grossular (Ca<sub>3</sub>Al<sub>2</sub>Si<sub>3</sub>O<sub>12</sub>), interstitial H, in the growth limit that most favours this defect; r2SCAN with HSE06 band edges; formation energy with Fermi level in mid gap: 1.56 eV
zinc-blende indium(III) antimonide, Sn dopant on an In site, in the growth limit that most favours this defect; r2SCAN+rVV10 with HSE06 band edges (remark: further charges may be stable); formation energy with Fermi level in mid gap: 0.06 eV
SrAu<sub>2</sub>S<sub>2</sub> [I4<sub>1</sub>/amd], antisite Au on the Sr sublattice, in the growth limit that most favours this defect; r2SCAN+rVV10 with HSE06 band edges; formation energy with Fermi level in mid gap: 0.84 eV
ordered Mg<sub>0.25</sub>Cd<sub>0.75</sub>Se [P-43m], Li dopant on a Cd site, in the growth limit that most favours this defect; r2SCAN+rVV10 with HSE06 band edges (remark: further charges may be stable); formation energy with Fermi level in mid gap: 0.43 eV
potassium gallium hydride [Pnma], Si dopant on a Ga site, in equilibrium with the host's decomposition products; r2SCAN with HSE06 band edges; formation energy with Fermi level in mid gap: -0.14 eV
K3Ge(OH)S3·H2O [P-1], Co on Ge's site, in equilibrium with the phases into which the crystal would decompose; r2SCAN with HSE06 band edges; formation energy with Fermi level in mid gap: 1.65 eV
La2MgPtO6 [P21/c], interstitial H, in the growth that favours it most; r2SCAN with HSE06 band edges; formation energy with Fermi level in mid gap: 1.71 eV
half-Heusler ScAuSn [F-43m], interstitial Au, in the growth that favours it most; r2SCAN with HSE06 band edges; formation energy with Fermi level in mid gap: 1.20 eV
dithorium oxide phosphate [Cmce], S dopant on an O site, 8f (0, 0.05, 0.62), growth conditions giving the lowest defect formation energy; r2SCAN with HSE06 band edges (remark: further charges may be stable); formation energy with Fermi level in mid gap: 0.86 eV
tungsten sulfoselenide [P-3m1], Se-site vacancy, in the growth limit that most favours this defect; r2SCAN+rVV10 with HSE06 band edges; formation energy with Fermi level in mid gap: 1.95 eV
CaAlTaO<sub>5</sub> [C2/c], Ta-site vacancy, in the growth limit that most favours this defect; r2SCAN with HSE06 band edges; formation energy with Fermi level in mid gap: 6.32 eV
Ga27As26N [P1], N on Ga's site, site 1a at 0.26 0.52 0.93, in the growth that favours it most; r2SCAN with HSE06 band edges (remark: further charges may be stable); formation energy with Fermi level in mid gap: 5.42 eV
LiBaAs [P-6m2], Ba-site vacancy, in the growth limit that most favours this defect; r2SCAN+rVV10 with HSE06 band edges (remark: further charges may be stable); formation energy with Fermi level in mid gap: 2.43 eV
Ca<sub>3</sub>Al<sub>2</sub>P<sub>4</sub> [C2/c], Ni dopant on an Al site, in the growth limit that most favours this defect; r2SCAN with HSE06 band edges; formation energy with Fermi level in mid gap: 1.21 eV
NaPrO<sub>2</sub> [I4<sub>1</sub>/amd], Na-site vacancy, in the growth limit that most favours this defect; r2SCAN with HSE06 band edges (remark: further charges may be stable); formation energy with Fermi level in mid gap: 0.32 eV
aluminum tetraoxycarbide [Cmc2<sub>1</sub>], B dopant on a C site, in the growth limit that most favours this defect; r2SCAN with HSE06 band edges (remark: further charges may be stable); formation energy with Fermi level in mid gap: 2.85 eV
strontium orthogermanate [Fddd], La dopant on a Sr site, in the growth limit that most favours this defect; r2SCAN with HSE06 band edges; formation energy with Fermi level in mid gap: -0.48 eV
CdBeTe<sub>2</sub> [I-42d], Cd-site vacancy, in the growth limit that most favours this defect; r2SCAN+rVV10 with HSE06 band edges; formation energy with Fermi level in mid gap: 0.16 eV
cubic potassium antimonide, Sn dopant on a Sb site, in the growth limit that most favours this defect; r2SCAN+rVV10 with HSE06 band edges; formation energy with Fermi level in mid gap: 0.48 eV
ordered ZrSe<sub>0.5</sub>S<sub>1.5</sub> [C2/m], interstitial H, in the growth limit that most favours this defect; r2SCAN+rVV10 with HSE06 band edges (remark: further charges may be stable); formation energy with Fermi level in mid gap: 0.75 eV
strontium scandate [Pnma], Sr-site vacancy, in the growth limit that most favours this defect; r2SCAN with HSE06 band edges; formation energy with Fermi level in mid gap: -0.14 eV
silver copper sulfide [Pnma], Co dopant on a Cu site, in the growth limit that most favours this defect; r2SCAN with HSE06 band edges; formation energy with Fermi level in mid gap: 1.17 eV
arsenopyrite iron sulfarsenide, Cl dopant on a S site, in the growth limit that most favours this defect; r2SCAN with HSE06 band edges; formation energy with Fermi level in mid gap: 1.73 eV
Cu<sub>2</sub>MgSiSe<sub>3</sub>S [Cm], Mg-site vacancy, in the growth limit that most favours this defect; r2SCAN with HSE06 band edges; formation energy with Fermi level in mid gap: 0.51 eV
SrCu<sub>2</sub>O<sub>4</sub> [I4<sub>1</sub>/a], Li dopant on a Sr site, in equilibrium with the host's decomposition products; r2SCAN with HSE06 band edges; formation energy with Fermi level in mid gap: 2.74 eV
TmMoO4F [C2/m], interstitial O, in the growth that favours it most; r2SCAN with HSE06 band edges (remark: further charges may be stable); formation energy with Fermi level in mid gap: 2.42 eV
CdCON<sub>2</sub>H<sub>4</sub>Cl<sub>2</sub> [P-1], S dopant on a N site, 2i site at (0.48, 0.06, 0.8), in equilibrium with the host's decomposition products; r2SCAN+rVV10 with HSE06 band edges; formation energy with Fermi level in mid gap: 3.13 eV
Be<sub>2</sub>Ge<sub>2</sub>AsP<sub>3</sub> [C2], Be-site vacancy, in the growth limit that most favours this defect; r2SCAN with HSE06 band edges; formation energy with Fermi level in mid gap: 2.40 eV
K<sub>2</sub>ZrSi<sub>3</sub>O<sub>9</sub> [P6<sub>3</sub>/m], P dopant on a Si site, in the growth limit that most favours this defect; r2SCAN with HSE06 band edges (remark: further charges may be stable); formation energy with Fermi level in mid gap: -0.20 eV
Ba<sub>2</sub>SrAs<sub>4</sub> [Fdd2], Se dopant on an As site, Wyckoff position 16b at (0.09, 0.33, 1.0), most favourable chemical potential limit for the defect; r2SCAN+rVV10 with HSE06 band edges; formation energy with Fermi level in mid gap: 1.00 eV
Cu<sub>2</sub>CdGeTe<sub>2</sub>S<sub>2</sub> [C2], antisite S on the Te sublattice, in the growth limit that most favours this defect; r2SCAN with HSE06 band edges; formation energy with Fermi level in mid gap: 0.17 eV
ZnBe<sub>3</sub>Te<sub>4</sub> [P-43m], Cr dopant on a Zn site, in the growth limit that most favours this defect; r2SCAN with HSE06 band edges; formation energy with Fermi level in mid gap: 1.17 eV